First-principles data

| formula | symmetry | functional | Re(ε) at 633 nm | imaginary part of the dielectric function at 633 nm |
|---|---|---|---|---|
| La2Pd4Al3Ge | P-4m2 | r²SCAN | -7.5 | 14 |
| intermetallic TaCoGa | P-62m | r²SCAN | 17 | 32 |
| La3RhCu2In3 | P-62m | r²SCAN | 0.23 | 22 |
| terbium rhodium silicide Tb2RhSi3 | P63/mmc | r²SCAN | 2.2 | 22 |